{"compound": "rock-salt NaF", "space_group": "Fm-3m", "method": "PBE", "unit cell volume (Z = 4) [Å³]": 104.1}
{"compound": "La₂STeH₂", "space_group": "P3̄m1", "method": "optPBE-vdW", "unit cell volume (6 atoms) [Å³]": 124.2}
{"compound": "ZrVFe₄", "space_group": "F4̄3m", "method": "r2SCAN", "unit cell volume [Å³]": 332.4, "number of formula units Z": 4}
{"compound": "TaFe2Pd8", "space_group": "C2/m", "method": "r2SCAN", "unit cell volume [Å³]": 323.6, "number of atoms in the cell": 22, "volume per atom [Å³]": 14.71}
{"compound": "Ga₂Se₂Te", "space_group": "R3̄m", "method": "rVV10", "unit cell volume (hexagonal axes, Z = 3) [Å³]": 372.4, "volume per atom [Å³]": 24.83}
{"compound": "TiSi₂O₆", "space_group": "C222", "method": "PBE", "unit cell volume [Å³]": 286.6, "number of formula units Z": 2}
{"compound": "Ba3CdO4", "space_group": "Amm2", "method": "SevenNet-0 (machine-learned potential)", "unit cell volume [Å³]": 332.9, "number of formula units Z": 2}
{"compound": "Rb₂NaAlBr₆", "space_group": "Fm3̄m", "method": "HSE06", "unit cell volume [Å³]": 1282, "number of formula units Z": 4}
{"compound": "CsK₂BiF₆", "space_group": "Cmmm", "method": "HSE06", "unit cell volume [Å³]": 386.8, "number of formula units Z": 2}
{"compound": "CdPt5P", "space_group": "P4/mmm", "method": "vdW-DF-C09", "unit cell volume (Z = 1) [Å³]": 109.4}
{"compound": "La₂GaCoO₆", "space_group": "R3̄", "method": "r2SCAN", "unit cell volume (hexagonal axes) [Å³]": 340.4, "number of atoms in the cell": 30, "volume per atom [Å³]": 11.35}
{"compound": "Pt₅PdZn₄", "space_group": "P4/mmm", "method": "PET-OMat-S (machine-learned potential)", "unit cell volume (Z = 1) [Å³]": 147.9, "volume per atom [Å³]": 14.79}
{"compound": "Sr₂Hg₄CdIn", "space_group": "R3̄m", "method": "PBEsol", "unit cell volume (hexagonal axes) [Å³]": 607.5, "number of formula units Z": 3, "volume per atom [Å³]": 25.31}
{"compound": "LaPtGa3", "space_group": "Fmm2", "method": "PBEsol", "unit cell volume [Å³]": 395.6, "number of formula units Z": 4, "volume per atom [Å³]": 19.78}
{"compound": "MnTi₂O₄", "space_group": "Pnnm", "method": "r2SCAN", "unit cell volume (56 atoms) [Å³]": 626.1}
{"compound": "Ba₄GaSb₃O₁₂", "space_group": "R3̄m", "method": "r²SCAN+rVV10", "unit cell volume (hexagonal axes) [Å³]": 843.6, "number of formula units Z": 3}
{"compound": "FeRuAl4", "space_group": "F222", "method": "r2SCAN", "unit cell volume [Å³]": 320.6, "number of atoms in the cell": 24}
{"compound": "rutile CrO2", "space_group": "P42/mnm", "method": "PBEsol", "remark": "not the ground state", "unit cell volume [Å³]": 55.73, "number of atoms in the cell": 6}
{"compound": "AgS₂", "space_group": "Pa3̄", "method": "r2SCAN", "unit cell volume [Å³]": 238.0, "number of formula units Z": 4}
{"compound": "TiZrW2N4", "space_group": "Amm2", "method": "PET-OMAD-S (machine-learned potential)", "unit cell volume [Å³]": 165.6, "number of formula units Z": 2, "volume per atom [Å³]": 10.35}
{"compound": "Ge3MoN3", "space_group": "P-62m", "method": "r2SCAN", "unit cell volume (28 atoms) [Å³]": 401.5}
{"compound": "AlIn₂GaP₄", "space_group": "P4̄2m", "method": "PBE", "unit cell volume [Å³]": 188.1, "number of formula units Z": 1, "volume per atom [Å³]": 23.51}
{"compound": "Y₂CoMn₃O₈", "space_group": "Pm", "method": "r2SCAN", "unit cell volume (14 atoms) [Å³]": 174.6, "volume per atom [Å³]": 12.47}
{"compound": "MgCdPd₃Si", "space_group": "R3m", "method": "PET-OMat-S (machine-learned potential)", "unit cell volume (hexagonal axes) [Å³]": 297.3, "number of formula units Z": 3}
{"compound": "Li2ScBiS4", "space_group": "C2/m", "method": "vdW-DF", "unit cell volume [Å³]": 335.9, "number of formula units Z": 2}
{"compound": "LaYScAlO₆", "space_group": "R3", "method": "PBEsol", "unit cell volume (hexagonal axes) [Å³]": 368.0, "number of formula units Z": 3}
{"compound": "Cs₂Li₂NiPdSe₄", "space_group": "Pmm2", "method": "PBEsol", "unit cell volume (Z = 1) [Å³]": 282.6, "volume per atom [Å³]": 28.26}
{"compound": "K₂BaSnI₆", "space_group": "R3", "method": "r2SCAN", "unit cell volume (hexagonal axes, Z = 3) [Å³]": 1476}
{"compound": "LiAs2PO7", "space_group": "P21", "method": "r2SCAN", "unit cell volume (22 atoms) [Å³]": 302.9, "volume per atom [Å³]": 13.77}
{"compound": "Cd₅S₂Se₃", "space_group": "R3̄m", "method": "LDA", "unit cell volume (hexagonal axes, 30 atoms) [Å³]": 627.7, "volume per atom [Å³]": 20.92}
{"compound": "MnCd", "space_group": "Pm3̄m", "method": "r2SCAN", "unit cell volume (Z = 1) [Å³]": 36.32, "volume per atom [Å³]": 18.16}
{"compound": "RbLiO", "space_group": "Pnma", "method": "r2SCAN", "unit cell volume (Z = 4) [Å³]": 202.4, "volume per atom [Å³]": 16.87}